First-principles data

La2Rh2Bi (P4/mbm) was studied in DFT-r2SCAN, where its unit cell volume equals 239.1 Å³, its number of atoms in the cell equals 10 and its volume per atom equals 23.91 Å³.
Within DFT-r2SCAN, copper(I) telluride (Cu2Te) (C2/m) is found to have a conventional cell volume of 236.9 Å³ and a number of atoms in the cell of 12.
CsPdSn (I-42m) was studied in DFT-r2SCAN, where its unit cell volume (24 atoms) equals 826.3 Å³.
Within r2SCAN+D4, Ga2Cr7Te16 (R-3m) is found to have a unit cell volume (hexagonal axes, Z = 3) of 2045 Å³.
Within DFT-r2SCAN, Pt2Cu3 (C2/m) is found to have a volume of the unit cell of 131.7 Å³ and a number of formula units Z of 2.
Ca6SnPbO2 (Fm-3m) was studied in SevenNet-0 (machine-learned potential), where its volume of the conventional unit cell (40 atoms) equals 918.4 Å³ and its volume per atom equals 22.96 Å³.
BiCd2O2(AsO4) (Cmc21) was studied in DFT-r2SCAN, where its cell volume V equals 566.4 Å³, its number of atoms in the cell equals 40 and its volume per atom equals 14.16 Å³.
Within DFT-r2SCAN, CrBO3 (R-3c) is found to have a volume of the unit cell (hexagonal axes) of 259.2 Å³ and a number of formula units Z of 6.
Within DFT-r2SCAN, Ca5SeS4 (C2/m) is found to have a volume of the conventional unit cell of 473.8 Å³ and a number of atoms in the cell of 20.
Y2CuZnP2O2 (P-4m2) was studied in DFT-HSE06, where its volume of the unit cell equals 127.6 Å³ and its number of formula units Z equals 1.
Within DFT-PBEsol, TiTa7Al2C6 (P3m1) is found to have a cell volume of 200.8 Å³ and a number of atoms in the cell of 16.
Within DFT-PBEsol, ordered Cs0.5Rb0.5MgSb (P4mm) is found to have a volume of the conventional unit cell of 206.6 Å³ and a number of atoms in the cell of 6.
Ca2RuGa (R3m) was studied in DFT-r2SCAN, where its unit cell volume (hexagonal axes) equals 341.5 Å³ and its number of atoms in the cell equals 12.
Within MS0, Ti3Nb3Pd2 (R32) is found to have a volume of the unit cell (hexagonal axes) of 395.0 Å³, a number of atoms in the cell of 24 and a volume per atom of 16.46 Å³.
Within DFT-r2SCAN, BaAs2P (C2/m) is found to have a conventional cell volume of 435.3 Å³ and a number of atoms in the cell of 16.
Within rev-vdW-DF2, Zr3S3SeTe2 (P31m) is found to have a volume of the conventional unit cell (9 atoms) of 233.0 Å³.
Within DFT-r2SCAN, Y2Co5Sb2 (P4/mmm) (remark: doubtful) is found to have a volume of the unit cell (9 atoms) of 158.1 Å³.
Within DFT (LDA), 6R-calcium digermanide (R-3m) is found to have a conventional cell volume (hexagonal axes, Z = 6) of 400.4 Å³ and a volume per atom of 22.24 Å³.
Within DFT (LDA), BaTaRhO6 (P312) is found to have a volume of the conventional unit cell of 131.8 Å³, a number of atoms in the cell of 9 and a volume per atom of 14.65 Å³.
Within DFT-r2SCAN, InAl3N4 (Pm) is found to have a unit cell volume of 92.69 Å³ and a number of formula units Z of 1.
Mn4Pd5 (I4/mmm) was studied in DFT-r2SCAN (remark: not the ground state), where its volume of the conventional unit cell equals 270.9 Å³, its number of formula units Z equals 2 and its volume per atom equals 15.05 Å³.
HfSiTe4 (Cmc21) was studied in rev-vdW-DF2, where its volume of the unit cell equals 702.7 Å³, its number of formula units Z equals 4 and its volume per atom equals 29.28 Å³.
Within PBE+U, Eu2Os2RuGa10 (P4/mbm) is found to have a unit cell volume (Z = 2) of 535.8 Å³.
Within BEEF-vdW, Pt5NiPdSi2 (I-4m2) is found to have a unit cell volume (Z = 2) of 297.2 Å³.
YInSe2 (R-3m) was studied in r2SCAN+rVV10, where its conventional cell volume (hexagonal axes, 12 atoms) equals 337.1 Å³.
2H-silver was studied in SevenNet-0 (machine-learned potential), where its unit-cell volume equals 36.19 Å³ and its number of atoms in the cell equals 2.
Ta4InGa (C2/m) was studied in DFT-PBEsol, where its volume of the unit cell equals 212.3 Å³ and its number of formula units Z equals 2.
CsNaPtAs2 (Cmcm) was studied in r2SCAN+rVV10, where its volume of the conventional unit cell equals 532.2 Å³ and its number of formula units Z equals 4.
Within DFT-r2SCAN, Cs2Sn2O3 (P21) is found to have a conventional cell volume (14 atoms) of 369.0 Å³.
VPdGe (P-62m) was studied in DFT-PBEsol (remark: not the ground state), where its cell volume equals 131.2 Å³ and its number of formula units Z equals 3.
Within r2SCAN+rVV10, zirconium diselenide (ZrSe2) (R-3m) is found to have a unit cell volume (hexagonal axes) of 253.5 Å³ and a number of formula units Z of 3.
Within DFT-PBEsol, TiSi2O6 (C222) is found to have a conventional cell volume of 285.9 Å³, a number of formula units Z of 2 and a volume per atom of 15.88 Å³.